We ran G0W0@r2SCAN (with r2SCAN's spin-orbit coupling added) on AcOBr in P4/nmm and found that its computed excess of the least direct gap over the band gap by G0W0 with spin-orbit coupling is 0.00 eV.